VWMoPd (P4/nmm) | PET-OMat-S (machine-learned potential) | conventional cell volume: 121.8 Å³ | number of formula units Z: 2 | volume per atom: 15.22 Å³
LaMnAl (Amm2) | r2SCAN meta-GGA | conventional cell volume: 725.7 Å³ | number of atoms in the cell: 30
BaAlSiN3 (P2_1) | MS-B86bl | conventional cell volume (Z = 2): 154.9 Å³
double perovskite Ca2LaNbO6 | r2SCAN meta-GGA | conventional cell volume: 279.0 Å³ | number of atoms in the cell: 20 | volume per atom: 13.95 Å³
WRuN2 (P3m1) | DFT (PBEsol) | conventional cell volume (4 atoms): 44.59 Å³
SrAl(BO3)F2 (P-62c) | r2SCAN meta-GGA | conventional cell volume (16 atoms): 175.8 Å³
β-BaVSi2O7 | r²SCAN+U | conventional cell volume: 571.6 Å³ | number of formula units Z: 4
CaCoC (P4_2/mmc) | r2SCAN meta-GGA | conventional cell volume (6 atoms): 97.80 Å³
Nb3Mn (Pm-3n) | DFT (PBEsol) | conventional cell volume (Z = 2): 127.8 Å³
Gd3GaO6 (R-3) | r2SCAN meta-GGA | conventional cell volume (hexagonal axes): 841.2 Å³ | number of formula units Z: 6 | volume per atom: 14.02 Å³
Cd3S2Se (P3m1) | Stillinger-Weber (force field) | conventional cell volume (Z = 1): 154.6 Å³
ZnHfZrN3 (R3m) | r2SCAN meta-GGA | conventional cell volume (hexagonal axes, Z = 3): 217.6 Å³ | volume per atom: 12.09 Å³
BaCu2Al3 (P6/mmm) | r2SCAN meta-GGA | conventional cell volume: 115.1 Å³ | number of formula units Z: 1 | volume per atom: 19.18 Å³
Ga2AlP3 (I-4m2) | MS2 | conventional cell volume (12 atoms): 247.8 Å³
zinc-blende AlP (F-43m) | GFN1-xTB (tight binding) | conventional cell volume (Z = 4): 172.0 Å³
InSn3Sb (C2/m) | r2SCAN meta-GGA | conventional cell volume (Z = 4): 711.6 Å³